DFT results

With r²SCAN, harmonic, we obtain for MgRe₂N₄ [Pbcn, no. 60] a r2SCAN first phonon gap ω_top/ω_bottom (no gap = 1) of 1.09, a r2SCAN zero-point vibrational energy of 85.6 meV/atom and a vibrational entropy S_vib at 298 K (r2SCAN) of 99.4 J/(mol K). With PBEsol+DMFT, we obtain for Ti₃V₂N₄ [C2/m, no. 12] a Sommerfeld coefficient γ of 5.823 mJ/(mol K²).